Computed values

[r²SCAN] Cr₂MoSi₆ (C222): m*_h,∥c = 0.67 m0, effective mass of holes in the a direction = 0.93 m0, hole effective mass along the b axis = 1.1 m0
[r²SCAN] FePt₃ (Cmmm): bulk modulus B_0 = 244 GPa